DFT results

[HSE06 hybrid DFT] (100)-oriented Ni3Al2 surface [Fdd2, No. 43], thickness t = 4.2 Å (remark: doubtful: it includes the strain energy of another functional's geometry): surface energy = 2.06 J m-2
[DFT (PBEsol)] (10-10)-oriented Nb2CoNi3 surface [P63/mmc, No. 194], thickness t = 12.3 Å: surface energy = 2.67 J m-2
[r2SCAN meta-GGA] (01-12)-oriented SrAl2O(BO3)2 surface [R-3c, No. 167], outermost layer half a plane of O, subsurface half a plane of Sr, half a plane of O and B: surface energy = 1.30 J m-2
[r2SCAN meta-GGA] (11-20)-oriented delafossite LaCuO2 surface [R-3m, No. 166], outermost layer LaCuO2, subsurface LaCuO2: surface energy = 0.84 J m-2
[vdW-DF3-opt1] (100)-oriented YScIn2N4 surface [I-4m2, No. 119], thickness t = 4.7 Å (remark: doubtful: it includes the strain energy of another functional's geometry): surface energy = 1.07 J m-2
[r2SCAN meta-GGA] (101)-oriented La2IrPd3Ge4 surface [P4mm, No. 99]: surface energy = 1.25 J m-2
[DFT (PBEsol)] (010)-oriented ordered GeS0.5Te0.5 surface [P21/m, No. 11], thickness t = 8.0 Å: surface energy = 0.24 J m-2
[r2SCAN meta-GGA] (011)-oriented CoAlSi surface [P21/m, No. 11], without spin polarization: surface energy = 1.66 J m-2
[r2SCAN meta-GGA] CaLuHg6 [P-6m2], (20-21) surface: surface energy = 0.62 J m-2
[r2SCAN meta-GGA] (112)-oriented Ce3Rh4Si4 surface [Immm, No. 71]: surface energy = 1.47 J m-2
[r2SCAN+U+rVV10] (010)-oriented Ti3VO8 surface [C222, No. 21]: surface energy = 0.94 J m-2
[r2SCAN meta-GGA] (010)-oriented Ba2H2O surface [Ibam, No. 72]: surface energy = 0.51 J m-2